Calculated properties

When L12 MnPt₃ is calculated with r2SCAN meta-GGA, the slope of ω(P) for the highest-energy phonon is 2.3 cm-1/GPa, the γ_i of the highest-frequency mode is 2.53, the minimum Grüneisen coefficient of vibrational modes with wavenumbers of at least 50 cm-1 is 2.5 and the modulus of volume elasticity is 227 GPa.